Simulation summary

Within DFT (PBEsol), zinc-blende InP (F-43m) is found to have an average lattice thermal conductivity at 300 K of 66.66 W/m·K and an isotropic average of the lattice thermal conductivity tensor at 300 K in the absence of isotopic disorder of 67.39 W/m·K. Experimentally, it has a thermal conductivity of 68 W/(m K) (zincblende, 298 K).
Within DFT (PBEsol), PbSb2O6-type SrSb2O6 is found to have an average lattice thermal conductivity at 300 K of 8.746 W/m·K, a κ_L (⊥ c, 300 K) of 10.98 W/m·K, a lattice thermal conductivity κ_L along c at 300 K of 4.270 W/m·K and an isotropic average of the lattice thermal conductivity tensor at 300 K in the absence of isotopic disorder of 8.793 W/m·K.